## SrZnOS (P63mc), at the lattice parameters of BaZnOS
HSE06+BSE results
refractive index at 589 nm including excitonic effects: 2.428

## CaAgRhH6 (F-43m), [001] axis strained uniaxially by +1.5%
HSE06+BSE results
refractive index at 589 nm including excitonic effects: 2.474

## BeZnS2 (R3m), -0.8% biaxial strain parallel to (0001)
HSE06+BSE results
refractive index at 589 nm including excitonic effects: 2.517

## Cs2PdH6 (Fm-3m), under 3 GPa
HSE06+BSE results
refractive index at 589 nm including excitonic effects: 2.024